P15H (space group P-1, triclinic)
functional: r2SCAN+rVV10
formation energy from the elements: -0.01 eV per atom

ThSi2-type BaGe2 (space group I4_1/amd, tetragonal)
functional: SCAN
formation energy from the elements: -0.58 eV per atom

SrCsH2F (space group P4/mmm, tetragonal)
functional: r2SCAN+D3(BJ)-ATM
formation energy from the elements: -1.57 eV per atom

CsBa2PuO6 (space group P21/c)
functional: r2SCAN meta-GGA
formation energy from the elements: -2.72 eV per atom

PuSc2Br6 (space group C2/m, monoclinic)
functional: r2SCAN+rVV10
formation energy from the elements: -1.78 eV per atom

PtBaP2 (space group Cm, monoclinic)
functional: r2SCAN meta-GGA
formation energy from the elements: -1.01 eV per atom

Ca4Bi4O8IBr3 (space group Cm)
functional: MACE-MPA-0 (machine-learned potential)
formation energy from the elements: -2.07 eV per atom

Al2In2PN3 (space group P3m1, trigonal)
functional: HSE06 hybrid DFT
remark: doubtful: it includes the strain energy of another functional's geometry
formation energy from the elements: -0.33 eV per atom

MgSi2Se5 (space group Pmma)
functional: r2SCAN+rVV10
formation energy from the elements: -0.72 eV per atom

ScS2 (space group P-1)
functional: r2SCAN+rVV10
formation energy from the elements: -1.79 eV per atom

CoBa2TeO6 (space group Fm-3m, cubic)
functional: r2SCAN+U
formation energy from the elements: -2.22 eV per atom

FeCo4Sb4 (space group I4/m)
functional: SevenNet-l3i5 (machine-learned potential)
formation energy from the elements: -0.13 eV per atom